DFT results

Ca₂Rh₃CuSb₄ in P4̄m2 / r2SCAN / calculated density: 7.29 g cm⁻³
Rb₂ZrSi₃O₉ in P6₃/m / r2SCAN / density of states effective mass for electrons: 0.59 m_e / effective density of states in the conduction band at room temperature: 1.1e+19 cm^-3 / CB1–CB2 separation: 0.09 eV / effective mass of a hole (m*h): 5.4 m_e / m*_DOS,h: 11 m_e / hole effective density of states (Nv) at room temperature: 8.8e+20 cm^-3
Ca₂Bi₂Se₅ in P3̄m1 / AMSET without the carriers' screening of phonons (r²SCAN's bands fitted to HSE06's, with spin-orbit coupling) / fraction of electron scattering due to polar phonons in the pure crystal at 900 K: 95 % / AMSET n-type PF_best/PF_worst at 900 K and the optimal doping for the best axis: 453.2 / peak n-type thermoelectric power factor S²σ at 900 K along the most favorable axis, from AMSET: 6.9 μW/(cm K²) / n-type electrical conductivity from AMSET at a carrier density of 10¹⁹ cm⁻³ and T = 900 K: 9 S/cm / AMSET-calculated mobility at 900 K for an electron concentration of 10¹⁹ cm⁻³: 6 cm² V⁻¹ s⁻¹
La₁₂Co₆Cu in Im3̄ / r2SCAN / occupation n_5d per La atom: 2.3 / mean energy of the filled lanthanum 5d states measured from the Fermi level: -1.50 eV / occupation n_4f per La atom: 0.2 / mean energy of the filled lanthanum 4f states measured from the Fermi level: -1.21 eV / occupation n_3d per Co atom: 7.9 / mean energy of the filled cobalt 3d states measured from the Fermi level: -1.72 eV